Computed values

At the r2SCAN level, LaCo3Si7 (R-3c, rhombohedral) shows an interband ε2 (3 eV) of 23 and an interband ε2 (5 eV) of 18.
According to HSE06, ZrPdAl (P63/mmc) (on the lattice of ZrNiAl) has a density of states within about 0.2 eV of the Fermi level of 0.314 states/eV per atom.
At the r2SCAN+U, quasi-harmonic to first order level, 1T-Li2NiO2 shows a mean linear thermal expansion at 300 K by r2SCAN+U of 14.8 10⁻⁶/K, a mean linear thermal expansion from 300 to 1000 K by r2SCAN+U of 18.1 10⁻⁶/K, a mean Grüneisen parameter at 300 K by r2SCAN+U of 1.468 and a thermal pressure coefficient at 300 K by r2SCAN+U of 5.27 MPa/K.
At the r2SCAN+rVV10 level, BaCoZnP (P4/nmm, tetragonal) shows a resistivity times mean free path along worst axis of 54.3 ×10⁻¹⁶ Ω m² and a spin polarisation of current of 10 %.